GaCo5S8 [No. 216] by r2SCAN → principal EFG component V_zz at the Ga site 0.36 ×10²¹ V/m², Ga quadrupolar asymmetry parameter η_Q 0.00, Ga quadrupolar coupling constant C_Q (absolute value) 1.50 MHz, highest Ga NQR frequency 0.750 MHz